Simulation summary

At the r2SCAN meta-GGA level, Ta2FeCo3 (R-3m) shows a net magnetic moment μ of 1.22 μB per atom.

At the HSE06 hybrid DFT level, SrHfN2 (P4/nmm) shows an electronic part of the relative permittivity (ε_el) of 5.59, a refractive index n of 2.36, a birefringence δ of 0.042, a R (below E_g) of 0.164 and an optical polarizability of 9.62 Å³ per formula unit.

According to r2SCAN meta-GGA, a random mixed crystal of Mo0.75Fe0.25 (Im-3m) has a mixing energy per atom (ΔE_mix) of 116.7 meV per atom, a regular-solution coefficient of the mixing energy of 0.623 eV per shared site, a net spin magnetic moment per atom of 0.66 μB per atom, a ρ of 9.63 g/cc and a relative excess volume V^E/V_Vegard of 1.4 %.

According to r2SCAN meta-GGA, a vanadium-on-Mg substitution in magnesium germanium phosphide (I-42d) (1 in every 8 substituted) has a unit-cell edge length a of 5.747 Å, a c of 10.57 Å, a mean distance between the dopant and its 4 nearest neighbours of 2.427 Å and a ΔV_atom/V_atom of -0.704 %.

According to r2SCAN meta-GGA, C49 titanium disilicide (Cmcm) has a spin polarization of the current (negative for minority spin) of 0.00 %, a smallest unscreened plasma frequency for any polarisation direction of 2.30 eV, a highest Drude plasma frequency along any direction of 3.77 eV, a resistivity–mean free path product of 23.0 10⁻¹⁶ Ω m², a ρ_0λ along the optimal transport axis of 18.2 10⁻¹⁶ Ω m² and a resistivity–mean free path product along the least favorable axis of 41.5 10⁻¹⁶ Ω m².

At the r2SCAN meta-GGA level, TaNb14Ir (Cmmm) shows a volume per atom of 17.7 Å^3/atom.

At the r²SCAN+U shifted to the HSE06 gap level, AgCoF5 (C2/m) shows a n at 589 nm along the indicatrix axis 51° from the crystallographic c axis of 1.60, a real part of the refractive index at 589 nm with the electric field 25° off the a axis of 1.85 and a refractive index along the b axis at 589 nm of 2.15.

At the r2SCAN meta-GGA level, BaCa2Al (P4mm) shows a perceptual lightness L* of 81, a CIELAB a* of 2, a CIELAB yellow-blue coordinate b* of 14 and a CIELAB chroma C* of 14.